According to r2SCAN+rVV10, Tb₃AsSe₃ (#221) has a cell volume (7 atoms) of 189.3 Å³.
According to rev-vdW-DF2, RhSb₂ (#14) has a unit cell volume (Z = 4) of 267.5 Å³.
According to PET-OMat-S (machine-learned potential), ordered In₀.₅Al₀.₅Sb (#160) has a volume of the conventional unit cell (hexagonal axes) of 399.0 Å³ and a number of atoms in the cell of 12.
At the PET-OMat-S+D3(BJ) (machine-learned potential) level, ordered Mg₀.₄Cd₀.₆Se (#119) shows a volume of the unit cell (20 atoms) of 550.1 Å³.
At the r2SCAN level, Pb₄Sn₂TaSbO₁₃ (#4) shows a cell volume (Z = 2) of 599.3 Å³.
At the PBE level, KPt2Si2 (I4/mmm) shows a unit cell volume (Z = 2) of 196.4 Å³ and a volume per atom of 19.64 Å³.
According to optB86b-vdW, Sn₅Se₄S (#166) has a unit cell volume (hexagonal axes) of 800.4 Å³ and a number of formula units Z of 3.
At the r2SCAN level, InPO4 (I41/amd) shows a volume of the conventional unit cell of 264.1 Å³, a number of atoms in the cell of 24 and a volume per atom of 11.00 Å³.
According to HISS, Mg₈HfZr₃Pb₄ (#139) has a cell volume V of 695.9 Å³, a number of formula units Z of 2 and a volume per atom of 21.75 Å³.
According to r2SCAN, GaB₂As₂Sb (#44) has a conventional cell volume of 214.4 Å³ and a number of formula units Z of 2.
At the MACE-MPA-0 (machine-learned potential) level, B₄N₂PAs (#8) shows a unit-cell volume (Z = 2) of 151.8 Å³ and a volume per atom of 9.486 Å³.
At the r2SCAN level, Na₄MgCr₃O₁₂ (#82) shows a unit cell volume (80 atoms) of 1026 Å³.
According to r2SCAN, Ti₂NbCu₁₂ (#87) has a conventional cell volume (30 atoms) of 375.0 Å³ and a volume per atom of 12.50 Å³.
At the PET-OMat-S (machine-learned potential) level, CoCN₂ (#194) shows a cell volume (8 atoms) of 72.70 Å³.
At the PET-MAD-S 1.6 (machine-learned potential) level, In3AlAsP2Sb (Ima2) shows a unit cell volume of 869.7 Å³ and a number of formula units Z of 4.
According to PBEsol, face-centered cubic Pd has a unit cell volume of 58.34 Å³ and a number of atoms in the cell of 4.